Calculated properties

| formula | space group | case | method | result |
|---|---|---|---|---|
| Ag2Ga2TeSe3 | C2 | interstitial H, in the growth that favours it most | r2SCAN+rVV10 with HSE06 band edges | defect formation energy at mid-gap 1.56 eV |
| I₂K₂MoO₁₂U | P2₁/c | - | r2SCAN shifted to the HSE06 gap | long-wavelength index of refraction 1.86; ε$_{∞}$ 3.44; n at 589 nm 1.90; long-wavelength Δn 0.039; birefringence at 589 nm 0.030; V$_{d}$ 27 |